Within DFT (PBE), cubic AgNi$_2$Sn (Fm-3m, cubic) is found to have a cell volume of 237.1 Å³ and a number of atoms in the cell of 16.
Rb3CoNiO4 (Cmcm) was studied in PBE+U, where its cell volume (36 atoms) equals 665.3 Å³ and its volume per atom equals 18.48 Å³.
rhombohedral Li$_4$Mg$_3$O$_5$ (R-3m, rhombohedral) was studied in DFT (r2SCAN), where its cell volume (hexagonal axes, Z = 3) equals 307.4 Å³.
Within DFT (r2SCAN), monoclinic FeNiAs$_6$ (C2/m, monoclinic) is found to have a cell volume of 560.0 Å³, a number of formula units Z of 4 and a volume per atom of 17.50 Å³.
Within r²SCAN+SOC, RuRh2Pd (P4/mmm) is found to have a cell volume (Z = 1) of 55.86 Å³ and a volume per atom of 13.96 Å³.
Fr4Na4Te3Se (I4mm) was studied in DFT (r2SCAN), where its cell volume equals 964.8 Å³, its number of atoms in the cell equals 24 and its volume per atom equals 40.20 Å³.
Within DFT (PBEsol), tetragonal La$_2$ZnPbO$_6$ (P4/mmm, tetragonal) is found to have a cell volume (Z = 1) of 136.3 Å³.
Within HISS+SOC, PtRh2 (P-3m1) is found to have a cell volume of 41.86 Å³ and a number of atoms in the cell of 3.
Within DFT (r2SCAN), A15 Mo$_3$Ge (Pm-3n, cubic) is found to have a cell volume of 120.4 Å³ and a number of atoms in the cell of 8.
Within DFT (PBEsol), orthorhombic TiW$_4$ (Fmmm, orthorhombic) is found to have a cell volume (Z = 4) of 314.0 Å³.
orthorhombic InAlSb$_2$ (Pmn2$_1$, orthorhombic) was studied in RPBE+D3, where its cell volume equals 261.0 Å³ and its number of formula units Z equals 2.
Within r²SCAN+rVV10, triclinic LiMgGa$_3$SiTe$_2$Se$_6$ (P1, triclinic) is found to have a cell volume (14 atoms) of 364.8 Å³.
orthorhombic Sc$_2$B$_3$N$_5$ (Fmm2, orthorhombic) was studied in rev-vdW-DF2, where its cell volume (Z = 4) equals 415.8 Å³.
Within DFT (PBE), hexagonal NbTi$_2$C$_2$Si (P-6m2, hexagonal) is found to have a cell volume (Z = 2) of 149.0 Å³.
Within PET-MAD-S 1.6 (machine-learned potential), CuHgSBr (Pmma) is found to have a cell volume of 387.2 Å³ and a number of formula units Z of 4.
hexagonal SnNb$_3$S$_6$ (P6$_3$22, hexagonal) was studied in DFT (r2SCAN), where its cell volume equals 425.8 Å³ and its number of atoms in the cell equals 20.
Within PET-MAD-S 1.6 (machine-learned potential), tetragonal Ca$_5$Ga (P4/mmm, tetragonal) is found to have a cell volume of 218.7 Å³ and a number of atoms in the cell of 6.
rhombohedral Ba$_2$Pd$_6$InSb (R-3m, rhombohedral) was studied in DFT (r2SCAN), where its cell volume (hexagonal axes) equals 740.7 Å³ and its number of atoms in the cell equals 30.
triclinic Sn$_2$S$_3$Se (P-1, triclinic) was studied in HSE06+D3, where its cell volume (12 atoms) equals 295.7 Å³ and its volume per atom equals 24.64 Å³.
cubic ZrRuTe (F-43m, cubic) was studied in DFT (r2SCAN), where its cell volume (Z = 4) equals 250.8 Å³ and its volume per atom equals 20.90 Å³.
tetragonal La$_2$ScAu$_3$Ge$_4$ (P-4m2, tetragonal) was studied in DFT (r2SCAN), where its cell volume (10 atoms) equals 216.0 Å³.
Within r²SCAN+rVV10, orthorhombic Li$_4$CuGa$_2$SbS$_8$ (Pmn2$_1$, orthorhombic) is found to have a cell volume (32 atoms) of 642.6 Å³ and a volume per atom of 20.08 Å³.
Within RPBE, hexagonal Ag$_3$Ir (P-6m2, hexagonal) is found to have a cell volume of 69.16 Å³ and a number of formula units Z of 1.
Within PET-OMat-S (machine-learned potential), orthorhombic Mo$_2$Al (Cmcm, orthorhombic) is found to have a cell volume of 186.9 Å³ and a number of formula units Z of 4.